First-principles data

compound & space group & case & method & remark & result \\
\hline
monoclinic Ba$_2$Sn$_3$O$_8$ & C2/m, no. 12 & Nd$_{\mathrm{Ba}}$ & r2SCAN with HSE06 band edges & further charges may be stable & unpaired electrons outside 4f shells (charge +1) 0.00; unpaired electrons outside 4f shells (charge 0) 1 \\
cubic perovskite CsCaF3 & Pm-3m & Er on Ca's site & r2SCAN with HSE06 band edges & further charges may be stable & unpaired electrons outside 4f shells (charge +1) 0.00; unpaired electrons outside 4f shells (charge 0) 1 \\
rhombohedral Sc$_3$In$_3$ZrSe$_8$ & R$\bar{3}$m, no. 166 & Tm$_{\mathrm{In}}$ & r2SCAN+rVV10 with HSE06 band edges & further charges may be stable & unpaired electrons outside 4f shells (charge +2) 0.00; unpaired electrons outside 4f shells (charge +1) 1 \\
olivine-type calcium orthogermanate & - & Ho$_{\mathrm{Ca}}$, 4c position, (x, y, z) = (0.22, 0.25, 0.49) & r2SCAN with HSE06 band edges & further charges may be stable & unpaired electrons outside 4f shells (charge +1) 0.00; unpaired electrons outside 4f shells (charge 0) 1 \\